Computed values

Formula	Symmetry	Method	Unit cell volume [Å³]	Number of formula units Z
ScMn2Pt5B2	P4/mbm	DFT-PBE	286.4	2